First-principles data

| crystal | space group | functional | energy ħω_pl of the lowest plasma resonance (highest-conductivity or mean polarisation) [eV] |
|---|---|---|---|
| AlMg3Sr2 | R-3m | r2SCAN, for the best-conducting or the mean polarisation | 10.31 |